Calculated properties

r²SCAN predicts that the neutral V_Zn defect in La2Zn6Ge3 (lanthanum zinc germanide) (P-62m, No. 189) (Wyckoff position 3g (0.71, 0, 0.5), Zn-rich limit) has a unrelaxed formation energy of 0.72 eV.
r²SCAN gives a neutral O vacancy in MgZn7O8 (P3m1) (site 3d at 0.5 0.5 0.38, O-rich) a unrelaxed formation energy of 4.51 eV and a change of net moment of 0.0 μB.
r²SCAN gives a neutral B vacancy in YFe2B2 (I4/mmm) (B-rich) a unrelaxed formation energy of 1.95 eV and a change of net moment of 2.3 μB.
r2SCAN+rVV10 predicts that a neutral O vacancy in Hg3(BO3)2 (R-3c) (O-rich) has a unrelaxed formation energy of 4.98 eV and a change of net moment of 0.0 μB.